r²SCAN predicts that LiNiSn intermetallic [P6$_{3}$/mmc, #194] has a compression modulus of 86 GPa.

r²SCAN predicts that AgOF [P$\bar{1}$, #2] has a compression modulus of 30 GPa.

GGA-PBEsol predicts that ZrNb$_{3}$C$_{2}$N$_{2}$ [Pmmm, #47] has a compression modulus of 309 GPa.

r2SCAN+U+rVV10 predicts that C$_{6}$H$_{12}$CaMnO$_{12}$ [C2/c, #15] has a compression modulus of 33 GPa.

r²SCAN predicts that EuPtCd [Pnma] has a compression modulus of 76 GPa.

r2SCAN+rVV10 gives Na2Ni(CN)4·3H2O [P-1] a compression modulus of 25 GPa.

r²SCAN predicts that trisilver tetroxide (Ag$_{3}$O$_{4}$) [P2$_{1}$/c, #14] has a compression modulus of 80 GPa.

r2SCAN+rVV10 gives dioptase (CuSiO$_{3}$·H$_{2}$O) a compression modulus of 101 GPa.

r²SCAN predicts that Cd2Sb2O7 [Imma] has a compression modulus of 172 GPa.

r²SCAN predicts that calcium copper rhodium oxide (Ca$_{3}$CuRhO$_{6}$) [C2/c, #15] has a compression modulus of 118 GPa.

r²SCAN gives Pd2Be [I4/mmm] a compression modulus of 183 GPa.

r2SCAN+rVV10 predicts that lanthanum antimonide (La$_{2}$Sb) [P4/nmm, #129] has a compression modulus of 54 GPa.

r²SCAN gives gold indium germanide (AuIn$_{6}$Ge$_{2}$) [P$\bar{6}$2m, #189] a compression modulus of 56 GPa.

r2SCAN+U predicts that copper vanadium oxide (Cu$_{7}$V$_{6}$O$_{19}$) [P$\bar{1}$, #2] has a compression modulus of 134 GPa.

r²SCAN predicts that La$_{4}$ScAg$_{3}$ intermetallic [Pmmm, #47] has a compression modulus of 48 GPa.

GGA-PBEsol gives LaPd$_{2}$Zn$_{2}$ intermetallic [Fmmm, #69] a compression modulus of 100 GPa.